| formula | symmetry | case | measured | method | result |
|---|---|---|---|---|---|
| ZrCoAs | F-43m | - | - | r2SCAN meta-GGA | energy offset between the first and second valence bands 0.00 eV |
| H₂SeTl₂ | No. 12 | - | - | r²SCAN+rVV10 | H–H nearest-neighbor distance 0.75 Å; distance between the nearest thallium and selenium atoms 3.00 Å |
| hafnium nickel silicide (HfNi₂Si₃) | No. 12 | neutral Hfᵢ, 48 atoms/cell | - | r²SCAN+rVV10 | D(E) averaged from about 0.4 eV below to about 0.4 eV above E_F 0.402 states/eV per atom |
| germanium diselenide | No. 122 | temperature: 300 | - | Boltzmann equation in PET-MAD, on a structure that the potential relaxed and DFT didn't | average lattice thermal conductivity at 300 K from the Boltzmann transport equation with a machine-learned potential 4.04 W/(m K); κ_ph at 300 K along the most thermally conductive direction, from the BTE using a machine learning potential (MLP) 4.95 W/(m K); MLIP-BTE phonon thermal conductivity at 300 K, minimised over all directions 3.59 W/(m K); κ_ph anisotropy ratio (max/min, 300 K, MLFF + BTE) 1.38; average isotopically pure lattice thermal conductivity at 300 K (BTE, machine-learning potential) 4.18 W/(m K); MLIP-predicted mean relative line width of the phonon modes at 300 K from the Peierls-Boltzmann equation 0.87 % |
| strontium yttrium bromide (SrYBr₅) | No. 11 | - | - | r²SCAN+rVV10 | valence-band density-of-states effective mass 5.0 mₑ; effective DOS N_v (T = 300 K) 2.8e+20 per cm³; energy offset between the first and second valence bands 0.16 eV |
| Hf-Pd-Ag compound Hf₂Pd₂Ag | No. 127 | - | - | r2SCAN meta-GGA | formation energy -0.49 eV atom⁻¹ |
| Zr-Ni compound Zr₂Ni₃ | No. 64 | - | - | r2SCAN meta-GGA | N_4d(E_F) of Zr in states/(eV·Zr atom) 1.21; N_3d(E_F) of Ni in states/(eV·Ni atom) 0.67 |
| barium manganese molybdenum oxide (Ba₃Mn₂MoO₉) | No. 164 | - | - | r2SCAN meta-GGA | Curie temperature 356 K; T_MF 720 K; Weiss constant θ 720 K; bandwidth of the spin-wave dispersion 187 meV |
| NiAgAs | F-43m | - | - | DFT (PBEsol) | V/N 15.9 Å3/atom |
| Sr-Ir-Zn-Sn compound SrIrZnSn₂ | No. 129 | - | - | r2SCAN meta-GGA | theoretical band gap 0.00 eV |
| calcium yttrium copper telluride (CaYCuTe₃) | No. 11 | - | - | r2SCAN meta-GGA | r2SCAN band gap before spin-orbit correction 0.61 eV |
| Y4Te3S4 | C2/m | - | - | HSE06 hybrid DFT | theoretical band gap 2.08 eV |
| La6Au5Ga | Immm | - | - | r2SCAN meta-GGA | V_zz at the Ga nucleus 2.33 ×10²¹ V/m²; gallium electric field gradient (EFG) asymmetry parameter 0.53; absolute value of the nuclear quadrupole coupling constant of gallium 9.64 MHz; Ga NQR frequency ν_NQR (highest line) 5.04 MHz |
| NiCo2Se6 | C2/m | - | - | r²SCAN+rVV10 | avg. Bader vol. (Ni) 10.4 Å³; avg. Bader vol. (Co) 10.3 Å³; avg. Bader vol. (Se) 23.2 Å³ |
| tin monoxide | No. 64 | - | SnO (P4/nmm): formation enthalpy = -68.4 kcal/mol (single crystal, 298 K) | r²SCAN+rVV10 | formation energy -1.27 eV atom⁻¹ |
| PbCu2O2 | C2/c | - | - | r2SCAN meta-GGA | V_zz at the Pb nucleus -30.4 ×10²¹ V/m²; lead electric field gradient (EFG) asymmetry parameter 0.44; V_zz at the O nucleus -3.42 ×10²¹ V/m²; oxygen electric field gradient (EFG) asymmetry parameter 0.34; absolute value of the nuclear quadrupole coupling constant of oxygen 2.12 MHz; O NQR frequency ν_NQR (highest line) 0.620 MHz |
| palladium platinum sulfide (PdPt₄S₅) | No. 131 | - | - | HSE06 hybrid DFT | theoretical lowest direct bandgap 1.38 eV |
| Mg2Co2Sn | P4/mbm | - | - | r2SCAN meta-GGA | (ρλ)_max (worst transport axis) 54.6 ×10⁻¹⁶ Ω m² |
| niobium nickel selenide (Nb₂NiSe₆) | No. 12 | - | - | r²SCAN+rVV10 | absolute value of the nuclear quadrupole coupling constant of niobium 27.7 MHz; Nb NQR frequency ν_NQR (highest line) 4.41 MHz |
| Mn-Pd-Au compound MnPd₆Au₁₂ | No. 148 | - | - | r2SCAN meta-GGA | DOS at the Fermi level 0.27 per eV per atom |
| Y-Zr-Ni compound Y₂ZrNi₉ | No. 166 | - | - | r2SCAN meta-GGA | magnetic moment per atom 0.12 μ_B/atom |
| hafnium platinum arsenide (Hf₂PtAs) | No. 11 | - | - | r2SCAN meta-GGA | electron occupation of the 5d subshell per hafnium atom 3.0; occupied Hf 5d band centre relative to E_F -2.88 eV; electron occupation of the 5d subshell per platinum atom 8.7; occupied Pt 5d band centre relative to E_F -4.49 eV; electron occupation of the 4s subshell per arsenic atom 1.5; occupied As 4s band centre relative to E_F -12.38 eV |
| periclase (magnesium oxide) | - | C_O | - | r²SCAN with HSE06 band edges | 0–0 transition energy for hole capture starting from charge state -1 3.89 eV; relaxation energy for hole capture in charge state -1 1.15 eV; mean phonon energy of the q → q + 1 hole-capture transition with q = -1 70 meV; Huang–Rhys factor S (lower bound, hole capture, q = -1) 16.3; classical barrier for nonradiative hole capture in charge state -1 1.64 eV; vertical emission energy for radiative hole capture by the -1 state 2.74 eV |
| Er-Ni-Ga compound ErNiGa₄ | No. 63 | - | - | r2SCAN meta-GGA | lightness (L*) 82; colour parameter a* 1; CIELAB b* 0.00; CIELAB chroma C* 1 |